Computed values

r2SCAN predicts that a neutral vacancy on the Bi sublattice (V$_{\mathrm{Bi}}$) in bismuth germanate in I-43d (under bismuth-rich conditions) has an E$_{f}$ of 8.00 eV.
r2SCAN predicts that a neutral vacancy on the Ba sublattice (V$_{\mathrm{Ba}}$) in BaCo$_{2}$Ge$_{2}$ in I4/mmm (under barium-rich conditions) has an E$_{f}$ of 3.64 eV.
r2SCAN predicts that a neutral vacancy on the Cr sublattice (V$_{\mathrm{Cr}}$) in Sc$_{2}$CrFe$_{3}$ in P6$_{3}$/mmc (under chromium-rich conditions) has an E$_{f}$ of 1.68 eV.
r2SCAN gives a neutral vacancy on the Y sublattice (V$_{\mathrm{Y}}$) in YFePd$_{6}$ in P4/mmm (32-atom supercell, referenced to the pure elements) an E$_{f}$ of 5.03 eV.